DFT results

| compound | space group | theory | wavelength of the dip in reflectivity [nm] | reflectance at the dip minimum [%] |
|---|---|---|---|---|
| HfInIrNi | F-43m, no. 216 | r2SCAN meta-GGA | 540 | 36 |